DFT results

formula & space group & theory & result \\
\hline
W₂AgCuAl₈ & P312, no. 149 & MACE-MPA-0 (machine-learned potential) & unit cell volume 181.9 Å³; number of atoms in the cell 12 \\
Cu₂CoSiSe₄ & I4̄2m, no. 121 & SevenNet-l3i5 (machine-learned potential) & cell volume 339.0 Å³; number of formula units Z 2 \\